{"formula": "copper nickel aluminum fluoride (CuNiAlF6)", "sg": "P321", "xc": "r2SCAN", "remark": "another spin order may be lower", "magnetic moment [μB/formula unit]": 2.00}
{"formula": "Sr3GeN2", "sg": "P4/mbm", "xc": "r2SCAN", "magnetic moment [μB/formula unit]": 0.00}
{"formula": "Co6PdNi", "sg": "Pmm2", "xc": "PBEsol+SOC", "remark": "another spin order may be lower", "magnetic moment [μB/formula unit]": 10.82}
{"formula": "Sc-Zr-Au compound ScZrAu2", "sg": "P4/mmm", "xc": "r2SCAN", "magnetic moment [μB/formula unit]": 0.8}
{"formula": "silver titanium telluride (Ag4TiTe4)", "sg": "Ama2", "xc": "r2SCAN+rVV10", "magnetic moment [μB/formula unit]": 0.00}
{"formula": "nickel manganese oxide (Ni2MnO4)", "sg": "Cmmm", "xc": "r2SCAN", "magnetic moment [μB/formula unit]": 3.00}
{"formula": "calcium iron fluoride (CaFeF6)", "sg": "C2/c", "xc": "r2SCAN+U", "remark": "the magnetic order is undecided", "magnetic moment [μB/formula unit]": 0.00}
{"formula": "AsMnPbV", "sg": "P3m1", "xc": "PBEsol", "remark": "another spin order may be lower", "magnetic moment [μB/formula unit]": 2.97}